V8BaO16(001) surface in No. 2, top layer half a layer of O, then Ba | DFT-r2SCAN | work function φ: 3.71 eV
Nb4V2Si5 in Ibam, (010) surface, ending in Si over NbSi | DFT-r2SCAN | work function φ: 4.73 eV
hcp Ni(10-11) surface, 3.7 Å slab | DFT-PBEsol | work function φ: 5.08 eV [experimental value: Ni (Fm-3m): work function 5 eV (approximate, surface before oxidation)]
Ga2Ir3La(10-10) surface in No. 191 | DFT-r2SCAN | work function φ: 3.54 eV
IrFe5(331) surface in No. 65 | DFT-r2SCAN | work function φ: 4.22 eV
Rh2BaGeP(001) surface in No. 107, top layer half a layer of Ba, then Ge | DFT-r2SCAN | work function φ: 1.51 eV
CaRuNiGa2 in I-4m2, (100) surface, 6.2 Å film | DFT-HSE06 | work function φ: 3.93 eV
ReW3(321) surface in No. 223 | DFT-r2SCAN | work function φ: 4.45 eV